Simulation summary

PBEsol+U run on Pb4ZnS5 (space group I-4m2) finished: conventional cell volume = 610.5 Å³, number of formula units Z = 2
PET-OMat-S (machine-learned potential) run on NaLa2TaO6 (space group P21/c) finished: conventional cell volume = 285.2 Å³, number of formula units Z = 2, volume per atom = 14.26 Å³
r²SCAN run on tetragonal TaMoCrC (space group P4/nmm) finished: conventional cell volume = 1038 Å³, number of formula units Z = 20
r²SCAN run on NiAs-type SnCu (space group P63/mmc) finished: conventional cell volume = 74.35 Å³, number of formula units Z = 2